r²SCAN+SOC predicts that Zr3InB4 (space group Pmmm) has a formation energy from the elements of -0.81 eV/atom.